Nb3MnC [Cmcm, #63] by r2SCAN -> magnetic moment per formula unit 0.00 μB
V2FeGaN [P4/mmm] by PBEsol+SOC (remark: another spin order may be lower) -> magnetic moment per formula unit 1.69 μB
FeN [I4/mmm, #139] by PBEsol -> magnetic moment per formula unit 0.00 μB
K2Cd(CO3)2 [R-3m, #166] by r2SCAN -> magnetic moment per formula unit 0.00 μB